Q: What does DFT-r2SCAN give for Cs2Cu2P6O18·8H2O (P-1, no. 2)?
A: The Pugh's ratio B/G is 1.78, the longitudinal sound velocity v_L is 3.86 km s⁻¹, the shear wave velocity is 2.19 km s⁻¹, the mean sound speed is 2.44 km s⁻¹, the characteristic Debye temperature Θ is 322 K and the amorphous limit of the lattice thermal conductivity is 0.90 W m⁻¹ K⁻¹.

Q: What does r2SCAN+rVV10 give for Rb3NiO2 (P42/mnm)?
A: The Pugh's ratio B/G is 2.59, the longitudinal sound velocity v_L is 3.48 km s⁻¹, the shear wave velocity is 1.76 km s⁻¹, the mean sound speed is 1.97 km s⁻¹, the characteristic Debye temperature Θ is 205 K and the amorphous limit of the lattice thermal conductivity is 0.48 W m⁻¹ K⁻¹.

Q: What does DFT-r2SCAN give for SrPd3Si (P4/nmm, no. 129) (remark: metallic, and in good metals electrons carry most of the heat)?
A: The Pugh's ratio B/G is 2.54, the longitudinal sound velocity v_L is 4.61 km s⁻¹, the shear wave velocity is 2.34 km s⁻¹, the mean sound speed is 2.62 km s⁻¹, the characteristic Debye temperature Θ is 293 K and the amorphous limit of the lattice thermal conductivity is 0.73 W m⁻¹ K⁻¹.

Task: estimate the r2SCAN+U result for LaCrSeO6 (P-31c, no. 163).
Answer: Pugh's ratio B/G 2.50, longitudinal sound velocity v_L 6.67 km s⁻¹, shear wave velocity 3.41 km s⁻¹, mean sound speed 3.82 km s⁻¹, characteristic Debye temperature Θ 489 K and amorphous limit of the lattice thermal conductivity 1.4 W m⁻¹ K⁻¹

Q: What does DFT-r2SCAN give for KSn4(PO4)3 (R3c, no. 161)?
A: The Pugh's ratio B/G is 1.00, the longitudinal sound velocity v_L is 3.05 km s⁻¹, the shear wave velocity is 1.99 km s⁻¹, the mean sound speed is 2.19 km s⁻¹, the characteristic Debye temperature Θ is 252 K and the amorphous limit of the lattice thermal conductivity is 0.59 W m⁻¹ K⁻¹.

Task: estimate the DFT-r2SCAN result for SmRu2CP (Cmcm, no. 63) (remark: metallic, and in good metals electrons carry most of the heat).
Answer: Pugh's ratio B/G 2.27, longitudinal sound velocity v_L 5.99 km s⁻¹, shear wave velocity 3.16 km s⁻¹, mean sound speed 3.53 km s⁻¹, characteristic Debye temperature Θ 427 K and amorphous limit of the lattice thermal conductivity 1.1 W m⁻¹ K⁻¹

Task: estimate the DFT-r2SCAN result for Fe2Rh4InGa (P4/mmm, no. 123) (remark: metallic, and in good metals electrons carry most of the heat).
Answer: Pugh's ratio B/G 2.34, longitudinal sound velocity v_L 5.54 km s⁻¹, shear wave velocity 2.89 km s⁻¹, mean sound speed 3.23 km s⁻¹, characteristic Debye temperature Θ 398 K and amorphous limit of the lattice thermal conductivity 1.1 W m⁻¹ K⁻¹

Task: estimate the DFT-r2SCAN result for BaZnGa3 (I4mm, no. 107) (remark: metallic, and in good metals electrons carry most of the heat).
Answer: Pugh's ratio B/G 1.66, longitudinal sound velocity v_L 3.93 km s⁻¹, shear wave velocity 2.27 km s⁻¹, mean sound speed 2.52 km s⁻¹, characteristic Debye temperature Θ 268 K and amorphous limit of the lattice thermal conductivity 0.60 W m⁻¹ K⁻¹

Q: What does DFT-r2SCAN give for MgZrCu (I4mm, no. 107) (remark: metallic, and in good metals electrons carry most of the heat)?
A: The Pugh's ratio B/G is 1.93, the longitudinal sound velocity v_L is 4.90 km s⁻¹, the shear wave velocity is 2.71 km s⁻¹, the mean sound speed is 3.02 km s⁻¹, the characteristic Debye temperature Θ is 340 K and the amorphous limit of the lattice thermal conductivity is 0.82 W m⁻¹ K⁻¹.

Q: What does DFT-r2SCAN give for La3B2N5 (P21/c, no. 14)?
A: The Pugh's ratio B/G is 1.84, the longitudinal sound velocity v_L is 6.05 km s⁻¹, the shear wave velocity is 3.39 km s⁻¹, the mean sound speed is 3.78 km s⁻¹, the characteristic Debye temperature Θ is 470 K and the amorphous limit of the lattice thermal conductivity is 1.2 W m⁻¹ K⁻¹.

Q: What does DFT-r2SCAN give for Sc7As2Te2 (Imm2) (remark: metallic, and in good metals electrons carry most of the heat)?
A: The Pugh's ratio B/G is 1.71, the longitudinal sound velocity v_L is 5.35 km s⁻¹, the shear wave velocity is 3.06 km s⁻¹, the mean sound speed is 3.40 km s⁻¹, the characteristic Debye temperature Θ is 361 K and the amorphous limit of the lattice thermal conductivity is 0.81 W m⁻¹ K⁻¹.

Q: What does r2SCAN+rVV10 give for Ba2Ca4Bi3F2 (I4/mmm) (remark: metallic, and in good metals electrons carry most of the heat)?
A: The Pugh's ratio B/G is 1.52, the longitudinal sound velocity v_L is 3.64 km s⁻¹, the shear wave velocity is 2.16 km s⁻¹, the mean sound speed is 2.39 km s⁻¹, the characteristic Debye temperature Θ is 230 K and the amorphous limit of the lattice thermal conductivity is 0.46 W m⁻¹ K⁻¹.

Q: What does DFT-r2SCAN give for beta-MgSO4?
A: The Pugh's ratio B/G is 1.02, the longitudinal sound velocity v_L is 5.54 km s⁻¹, the shear wave velocity is 3.61 km s⁻¹, the mean sound speed is 3.96 km s⁻¹, the characteristic Debye temperature Θ is 520 K and the amorphous limit of the lattice thermal conductivity is 1.4 W m⁻¹ K⁻¹.

Task: estimate the DFT-r2SCAN result for Ba3Sr2In4 (P-3m1) (remark: metallic, and in good metals electrons carry most of the heat).
Answer: Pugh's ratio B/G 1.53, longitudinal sound velocity v_L 2.77 km s⁻¹, shear wave velocity 1.63 km s⁻¹, mean sound speed 1.81 km s⁻¹, characteristic Debye temperature Θ 160 K and amorphous limit of the lattice thermal conductivity 0.30 W m⁻¹ K⁻¹

Task: estimate the r2SCAN+rVV10 result for Ba2Sc2Ge2O (I4/mmm) (remark: metallic, and in good metals electrons carry most of the heat).
Answer: Pugh's ratio B/G 1.31, longitudinal sound velocity v_L 4.24 km s⁻¹, shear wave velocity 2.61 km s⁻¹, mean sound speed 2.88 km s⁻¹, characteristic Debye temperature Θ 295 K and amorphous limit of the lattice thermal conductivity 0.62 W m⁻¹ K⁻¹

Q: What does r2SCAN+U give for BaNiB2O5 (P1, no. 1)?
A: The Pugh's ratio B/G is 2.25, the longitudinal sound velocity v_L is 4.66 km s⁻¹, the shear wave velocity is 2.46 km s⁻¹, the mean sound speed is 2.76 km s⁻¹, the characteristic Debye temperature Θ is 348 K and the amorphous limit of the lattice thermal conductivity is 0.96 W m⁻¹ K⁻¹.

Task: estimate the DFT-r2SCAN result for YPd4Au3O12 (Im-3) (remark: metallic, and in good metals electrons carry most of the heat).
Answer: Pugh's ratio B/G 4.05, longitudinal sound velocity v_L 5.40 km s⁻¹, shear wave velocity 2.33 km s⁻¹, mean sound speed 2.63 km s⁻¹, characteristic Debye temperature Θ 348 K and amorphous limit of the lattice thermal conductivity 1.1 W m⁻¹ K⁻¹

Q: What does DFT-r2SCAN give for Ca3Ir4Al7 (C2/m, no. 12) (remark: metallic, and in good metals electrons carry most of the heat)?
A: The Pugh's ratio B/G is 2.36, the longitudinal sound velocity v_L is 4.73 km s⁻¹, the shear wave velocity is 2.46 km s⁻¹, the mean sound speed is 2.76 km s⁻¹, the characteristic Debye temperature Θ is 312 K and the amorphous limit of the lattice thermal conductivity is 0.78 W m⁻¹ K⁻¹.

Task: estimate the DFT-r2SCAN result for Bi2Mo3O12 (P21/c, no. 14).
Answer: Pugh's ratio B/G 1.84, longitudinal sound velocity v_L 3.82 km s⁻¹, shear wave velocity 2.14 km s⁻¹, mean sound speed 2.39 km s⁻¹, characteristic Debye temperature Θ 294 K and amorphous limit of the lattice thermal conductivity 0.77 W m⁻¹ K⁻¹

Q: What does DFT-r2SCAN give for Ca5Si2Sb (I4/mcm, no. 140) (remark: metallic, and in good metals electrons carry most of the heat)?
A: The Pugh's ratio B/G is 1.28, the longitudinal sound velocity v_L is 5.63 km s⁻¹, the shear wave velocity is 3.48 km s⁻¹, the mean sound speed is 3.84 km s⁻¹, the characteristic Debye temperature Θ is 377 K and the amorphous limit of the lattice thermal conductivity is 0.76 W m⁻¹ K⁻¹.

Q: What does DFT-r2SCAN give for BaY2Si2S8 (Cc)?
A: The Pugh's ratio B/G is 3.05, the longitudinal sound velocity v_L is 4.36 km s⁻¹, the shear wave velocity is 2.08 km s⁻¹, the mean sound speed is 2.34 km s⁻¹, the characteristic Debye temperature Θ is 242 K and the amorphous limit of the lattice thermal conductivity is 0.57 W m⁻¹ K⁻¹.

Task: estimate the DFT-r2SCAN result for ZnSc5Se4 (I4/m, no. 87) (remark: metallic, and in good metals electrons carry most of the heat).
Answer: Pugh's ratio B/G 1.59, longitudinal sound velocity v_L 5.49 km s⁻¹, shear wave velocity 3.21 km s⁻¹, mean sound speed 3.56 km s⁻¹, characteristic Debye temperature Θ 387 K and amorphous limit of the lattice thermal conductivity 0.89 W m⁻¹ K⁻¹

Q: What does DFT-r2SCAN give for La4PdIn (F-43m, no. 216) (remark: metallic, and in good metals electrons carry most of the heat)?
A: The Pugh's ratio B/G is 2.86, the longitudinal sound velocity v_L is 3.13 km s⁻¹, the shear wave velocity is 1.53 km s⁻¹, the mean sound speed is 1.72 km s⁻¹, the characteristic Debye temperature Θ is 162 K and the amorphous limit of the lattice thermal conductivity is 0.35 W m⁻¹ K⁻¹.

Task: estimate the DFT-r2SCAN result for Ga2Ge2O7 (P21/c, no. 14).
Answer: Pugh's ratio B/G 2.09, longitudinal sound velocity v_L 6.20 km s⁻¹, shear wave velocity 3.35 km s⁻¹, mean sound speed 3.74 km s⁻¹, characteristic Debye temperature Θ 487 K and amorphous limit of the lattice thermal conductivity 1.4 W m⁻¹ K⁻¹